DFT results

We ran r2SCAN+rVV10 on Cd5In2Te8 (space group I-4m2) and found that its unit cell volume (Z = 2) is 1045 Å³. We ran HSE06+D3 on GaS (space group R3m, rhombohedral) and found that its unit cell volume (hexagonal axes, Z = 6) is 249.8 Å³.